First-principles data

compound  symmetry  functional  result
Ta4VRu5  No. 123  r2SCAN  conventional cell volume (Z = 1) 152.6 Å³; volume per atom 15.26 Å³
Fe2CoGa  F-43m  OFR2  conventional cell volume (16 atoms) 180.1 Å³
Sr2ZnMnO2S2  No. 156  r2SCAN  conventional cell volume 155.8 Å³; number of atoms in the cell 8; volume per atom 19.48 Å³
hcp rhenium  No. 194  PBEsol  conventional cell volume 29.11 Å³; number of atoms in the cell 2; volume per atom 14.55 Å³
Ca2Mn2P3H  No. 63  r2SCAN  conventional cell volume 606.4 Å³; number of formula units Z 4
Pb8Cd2S5Te5  Cm  PBE  conventional cell volume 1249 Å³; number of atoms in the cell 40; volume per atom 31.22 Å³
Ag2CeN2  No. 164  MACE-MPA-0 (machine-learned potential)  conventional cell volume 78.76 Å³; number of formula units Z 1; volume per atom 15.75 Å³
Cd2ZnTe3  No. 5  bond-order (force field)  conventional cell volume (Z = 4) 760.2 Å³
HfV6Mn2  No. 12  r²SCAN+rVV10  conventional cell volume 239.2 Å³; number of atoms in the cell 18; volume per atom 13.29 Å³
Sc2O3  R-3c  r2SCAN  conventional cell volume (hexagonal axes, Z = 6) 349.8 Å³
Cu3In2AlO6  No. 12  SevenNet-0 (machine-learned potential)  conventional cell volume 310.2 Å³; number of formula units Z 2
TaPdGe2  No. 129  PET-OMat-S (machine-learned potential)  conventional cell volume 130.9 Å³; number of formula units Z 2